First-principles data

F$_{2}$O$_{3}$Te$_{2}$ [P-1] by r²SCAN+D4 → conventional cell volume 202.0 Å³, number of atoms in the cell 14
CdSeTeZn [R3m] by PBE0 → conventional cell volume (hexagonal axes) 346.3 Å³, number of formula units Z 3
HgMg3S2Te2 [P3m1] by GGA-PBEsol → conventional cell volume (8 atoms) 223.7 Å³, volume per atom 27.96 Å³
Cr$_{5}$Ta$_{4}$V [P4/mmm] by MACE-MPA-0 (machine-learned potential) → conventional cell volume 145.9 Å³, number of atoms in the cell 10
ClF$_{7}$Kr [P2$_{1}$2$_{1}$2$_{1}$] by r²SCAN+rVV10 → conventional cell volume 554.0 Å³, number of formula units Z 4
O$_{8}$SbTi$_{3}$Zn$_{2}$ [R-3m] by MACE-MPA-0 (machine-learned potential) → conventional cell volume (hexagonal axes) 502.8 Å³, number of atoms in the cell 42
BeCdSe2 [Pmc21] by r²SCAN → conventional cell volume 179.2 Å³, number of formula units Z 2
GaLaMgRh$_{3}$ [P-6m2] by r²SCAN → conventional cell volume 107.7 Å³, number of atoms in the cell 6
BaTiF6 [R-3m] by r²SCAN → conventional cell volume (hexagonal axes, 24 atoms) 343.2 Å³, volume per atom 14.30 Å³
rock-salt vanadium(III) nitride [Fm-3m] by MACE-MPA-0 (machine-learned potential) → conventional cell volume (Z = 4) 67.40 Å³
S$_{5}$TeZn$_{6}$ [Cm] by PET-OMAD-S (machine-learned potential) → conventional cell volume (24 atoms) 493.6 Å³
B6PAs3Sb2 [P3m1] by PET-OMat-S (machine-learned potential) → conventional cell volume 181.0 Å³, number of atoms in the cell 12, volume per atom 15.08 Å³